Simulation summary

According to SevenNet-0 (machine-learned potential), tetragonal LaTeSe2O in No. 129 has a cell volume (Z = 2) of 250.1 Å³.
According to HSE06, orthorhombic Ca2OS in No. 59 has a cell volume (Z = 2) of 154.2 Å³.
At the MACE-MPA-0 (machine-learned potential) level, Rh10SiGe5 in Pm shows a cell volume of 228.0 Å³ and a number of formula units Z of 1.
At the PBEsol level, rock salt titanium nitride shows a cell volume of 74.30 Å³, a number of formula units Z of 4 and a volume per atom of 9.287 Å³.
According to r2SCAN+D3(BJ), monoclinic Sc3HF2Br3I3 in No. 8 has a cell volume (Z = 2) of 544.4 Å³ and a volume per atom of 22.68 Å³.
According to PBE, tetragonal InLiO in No. 123 has a cell volume (3 atoms) of 41.52 Å³.
At the r2SCAN+rVV10 level, monoclinic C6H14F2MoN2O4 in No. 15 shows a cell volume (Z = 4) of 1053 Å³.
According to HSE12s, trigonal Nb2Os in No. 164 has a cell volume (Z = 2) of 97.23 Å³.
According to r2SCAN, tetragonal Fe2MnGa in No. 139 has a cell volume of 102.0 Å³ and a number of formula units Z of 2.
According to AM05, tetragonal KSrP in No. 129 has a cell volume of 210.9 Å³ and a number of formula units Z of 2.
At the optB88-vdW level, K3SbS4 in Cmc21 shows a cell volume (32 atoms) of 914.6 Å³ and a volume per atom of 28.58 Å³.
At the r2SCAN level, Ba2FeTiO6 in R-3m shows a cell volume (hexagonal axes, Z = 6) of 801.6 Å³.
At the PBE+U level, rhombohedral BiCr2SbO6 in No. 146 shows a cell volume (hexagonal axes, Z = 3) of 376.8 Å³ and a volume per atom of 12.56 Å³.
At the HSE06 level, hexagonal tin dioxide (SnO2) in No. 180 shows a cell volume (9 atoms) of 205.2 Å³.
At the r2SCAN+D3(BJ)-ATM level, BaBi2O4 in C2/m shows a cell volume of 541.5 Å³, a number of atoms in the cell of 28 and a volume per atom of 19.34 Å³.
According to PBEsol, monoclinic RuRhFe2P4 in No. 6 has a cell volume (Z = 1) of 97.27 Å³.
At the r2SCAN+rVV10 level, monoclinic BiAl2Se5 in No. 14 shows a cell volume of 910.4 Å³ and a number of atoms in the cell of 32.
According to r2SCAN, monoclinic Tb4Ga2O9 in No. 14 has a cell volume of 851.4 Å³ and a number of atoms in the cell of 60.
According to MACE-MPA-0 (machine-learned potential), tetragonal Ta4VFe5 in No. 123 has a cell volume of 138.2 Å³ and a number of formula units Z of 1.
At the r2SCAN level, hexagonal Mo4AgGeC2 in No. 187 shows a cell volume (8 atoms) of 109.4 Å³.
At the HSEsol level, orthorhombic Au2GaSn2 in No. 36 shows a cell volume (20 atoms) of 467.8 Å³ and a volume per atom of 23.39 Å³.
At the r2SCAN level, Y2MnInC in P4/mmm shows a cell volume of 101.0 Å³ and a number of formula units Z of 1.
At the r2SCAN level, MgAg4Zn3 in Im-3m shows a cell volume of 256.2 Å³, a number of formula units Z of 2 and a volume per atom of 16.01 Å³.
According to r2SCAN, orthorhombic MoAu2 in No. 71 has a cell volume of 99.44 Å³, a number of formula units Z of 2 and a volume per atom of 16.57 Å³.